Simulation summary

At the r2SCAN+rVV10 level, RuSb in Pnma shows a conventional cell volume (Z = 4) of 146.4 Å³ and a volume per atom of 18.30 Å³. According to PET-MAD-S 1.6 (machine-learned potential), SnIn5Ag2 in P4mm has a unit-cell volume (8 atoms) of 185.9 Å³. According to vdW-DF3-opt2, CsTa2RuTe3 in P21/m has a unit cell volume of 409.8 Å³ and a number of atoms in the cell of 14. At the r2SCAN level, IrB in P63/mmc shows a cell volume V of 41.70 Å³ and a number of atoms in the cell of 4. At the MACE-MPA-0 (machine-learned potential) level, ZrPtGe in P-62m shows a volume of the unit cell (Z = 3) of 157.6 Å³ and a volume per atom of 17.51 Å³. At the PBE level, TiSrLiH6 in F-43m shows a unit-cell volume of 451.5 Å³ and a number of formula units Z of 4. According to SevenNet-l3i5 (machine-learned potential), SnSrS2 in P2_1/m has a volume of the unit cell of 217.6 Å³ and a number of formula units Z of 2. At the MACE-MPA-0 (machine-learned potential) level, WSnO5 in I4mm shows a volume of the conventional unit cell of 271.3 Å³ and a number of atoms in the cell of 14. At the r2SCAN+U level, Li2AgPuCl6 in R3 shows a cell volume (hexagonal axes, Z = 3) of 699.3 Å³. At the PET-OMat-S+D3(BJ) (machine-learned potential) level, InGa3Al2N6 in Cm shows a cell volume V of 282.6 Å³, a number of atoms in the cell of 24 and a volume per atom of 11.77 Å³. According to r2SCAN+U, VCaF6 in Fm-3m has a unit cell volume of 548.5 Å³ and a number of atoms in the cell of 32. According to PBEsol, SnGeSe2 in R-3m has a volume of the conventional unit cell (hexagonal axes) of 285.0 Å³, a number of formula units Z of 3 and a volume per atom of 23.75 Å³. According to HSE06, huttonite (ThSiO4) has a cell volume (24 atoms) of 296.6 Å³ and a volume per atom of 12.36 Å³. According to HSE06, Al2MgP2 in P6_3/mmc has a unit cell volume of 193.5 Å³ and a number of atoms in the cell of 10. At the HSE12s+SOC level, AlHg4Hf5 in P4/mmm shows a unit cell volume of 202.7 Å³ and a number of formula units Z of 1. At the rev-vdW-DF2 level, BiLiO2 in P2_1/m shows a unit cell volume (8 atoms) of 117.6 Å³. According to r2SCAN, RbTlBi2S4 in C2 has a unit cell volume (Z = 2) of 504.5 Å³ and a volume per atom of 31.53 Å³. At the BLYP+D3 level, Ga3Cd3Te2SeI3 in P31m shows a unit cell volume (12 atoms) of 405.4 Å³. At the r2SCAN+U level, Ba5Ti4MoO15 in Cmmm shows a volume of the unit cell of 646.5 Å³, a number of formula units Z of 2 and a volume per atom of 12.93 Å³. According to PET-OMAD-S (machine-learned potential), GaB4P4Sb in Imm2 has a cell volume V (Z = 2) of 283.5 Å³ and a volume per atom of 14.18 Å³. According to PET-OMat-S (machine-learned potential), Al4Au3Ba2As in P-4m2 has a unit-cell volume (Z = 1) of 231.4 Å³. At the r2SCAN level, SnGa2ZnN4 in I-4 shows a volume of the conventional unit cell (16 atoms) of 197.8 Å³. At the EAM (force field) level, B2 AuTi in Pm-3m shows a cell volume of 36.14 Å³, a number of formula units Z of 1 and a volume per atom of 18.07 Å³. At the r2SCAN level, GaAl3P4 in P-43m shows a unit cell volume (8 atoms) of 163.9 Å³ and a volume per atom of 20.49 Å³. At the r2SCAN level, Al2BeSiN4 in Pmn2_1 shows a unit-cell volume (16 atoms) of 150.1 Å³. At the LAK level, NbBe2 in P6/mmm shows a cell volume V (3 atoms) of 35.95 Å³ and a volume per atom of 11.98 Å³. According to r2SCAN+rVV10, Cu2Sn3SiN4 in P21 has a unit cell volume (80 atoms) of 1482 Å³ and a volume per atom of 18.53 Å³. At the rev-vdW-DF2 level, PbSi4C in P3m1 shows a unit-cell volume of 224.7 Å³, a number of formula units Z of 2 and a volume per atom of 18.73 Å³. At the SevenNet-l3i5 (machine-learned potential) level, V2PbO6 in P-31m shows a cell volume V of 119.3 Å³, a number of atoms in the cell of 9 and a volume per atom of 13.26 Å³. At the r2SCAN level, VLiK2O4 in C222_1 shows a volume of the conventional unit cell (32 atoms) of 495.4 Å³. At the Stillinger-Weber (force field) level, Zn3Cd3S2Te4 in Pm shows a unit cell volume (12 atoms) of 333.3 Å³. According to r2SCAN, CaPt4Si4 in I4/m has a unit-cell volume of 319.5 Å³, a number of formula units Z of 2 and a volume per atom of 17.75 Å³.